- Au2AgIn (C2/m): SevenNet-0 (machine-learned potential) cell volume V 152.2 Å³, number of atoms in the cell 8, volume per atom 19.02 Å³
- Mn1 Pd1 (P4/mmm): PBEsol (remark: doubtful: the run may have ended in a false, metastable or unconverged electronic or spin state) cell volume V 27.89 Å³, number of formula units Z 1, volume per atom 13.94 Å³
- Ca1 Si2 Zn2 (P6_3/mmc): PBEsol cell volume V 195.5 Å³, number of atoms in the cell 10
- ZB gallium arsenide: PET-MAD-S 1.6 (machine-learned potential) cell volume V 182.6 Å³, number of atoms in the cell 8, volume per atom 22.82 Å³